Calculated properties

KPrSnTeSe₂ in P3m1, no. 156 | r2SCAN+rVV10 (remark: 4f moments left out) | magnetic moment 0.00 μB per formula unit
LiAgIn₂Po₄ in Pc, no. 7 | r2SCAN+rVV10 | magnetic moment 0.00 μB per formula unit
HfZr₃Fe₆Al₂ in Cm, no. 8 | r2SCAN meta-GGA | magnetic moment 10.6 μB per formula unit
YMnGe in Pnma, no. 62 | r2SCAN meta-GGA | magnetic moment 0.00 μB per formula unit
MnPTe₃ in C2/m, no. 12 | DFT (PBE) (remark: another spin order may be lower) | magnetic moment 3.80 μB per formula unit
CrWO₃(OH)₃ in R3, no. 146 | r2SCAN meta-GGA | magnetic moment 0.00 μB per formula unit
YZnO2F in R3m | r2SCAN meta-GGA | magnetic moment 0.00 μB per formula unit
BiMnO(AsO₄) in P1̄, no. 2 | r2SCAN+U | magnetic moment 0.00 μB per formula unit
Al₅₄AsN₅₃ in R3, no. 146 | r2SCAN meta-GGA | magnetic moment 0.00 μB per formula unit
OsCl₃ in R3̄m, no. 166 | r2SCAN+rVV10 | magnetic moment 0.00 μB per formula unit
MnTaMoIr in P4/nmm, no. 129 | rVV10 (remark: another spin order may be lower) | magnetic moment 2.93 μB per formula unit
VNi₉Cu₂ in P4/mmm, no. 123 | r2SCAN meta-GGA | magnetic moment 3.41 μB per formula unit
Mn₅Al₆ in Immm, no. 71 | r2SCAN+rVV10 | magnetic moment 14.08 μB per formula unit
CoNi₃H in Pm3̄m, no. 221 | DFT (PBEsol) | magnetic moment 3.1 μB per formula unit
LiSrAs in Pnma, no. 62 | r2SCAN meta-GGA | magnetic moment 0.00 μB per formula unit
NaCuI₂ in P3m1, no. 156 | r2SCAN meta-GGA | magnetic moment 0.00 μB per formula unit